DFT results

formula & symmetry & functional & result \\
\hline
Sr8Cu4(NO4)(AsO4)7 & Pm & r2SCAN+U & volume of the unit cell (Z = 1) 783.1 Å³ \\
LaBiOSe2 & P21/m & r2SCAN+D4 & volume of the unit cell (10 atoms) 250.7 Å³ \\
Ba2CuZrN3 & Cmme, no. 67 & DFT-r2SCAN & volume of the unit cell (28 atoms) 591.4 Å³; volume per atom 21.12 Å³ \\
mercury sulfide & Pmmn, no. 59 & PET-MAD-S 1.6 (machine-learned potential) & volume of the unit cell 341.7 Å³; number of atoms in the cell 12; volume per atom 28.48 Å³ \\
alpha-cesium lead triiodide & Pm-3m, no. 221 & revPBE & volume of the unit cell 277.3 Å³; number of formula units Z 1 \\
half-Heusler TiNiPb & - & DFT-HSE06 & volume of the unit cell (12 atoms) 212.3 Å³; volume per atom 17.69 Å³ \\
FePt2Ni & P4/mmm & DFT-PBEsol & volume of the unit cell 52.78 Å³; number of atoms in the cell 4 \\
BaCu4Se3 & Cmcm, no. 63 & r2SCANh & volume of the unit cell 642.2 Å³; number of atoms in the cell 32 \\
ScRh3H2 & R-3m, no. 166 & DFT-r2SCAN & volume of the unit cell (hexagonal axes) 201.2 Å³; number of formula units Z 3 \\
Sr2ZrTiO6 & P4/mmm & DFT-PBE & volume of the unit cell 133.6 Å³; number of formula units Z 1; volume per atom 13.36 Å³ \\
Pb2CuO4 & I4/mmm & optB86b-vdW & volume of the unit cell 181.8 Å³; number of formula units Z 2; volume per atom 12.99 Å³ \\
Am2Mo3Si4 & P21/c & DFT-r2SCAN & volume of the unit cell (18 atoms) 306.7 Å³ \\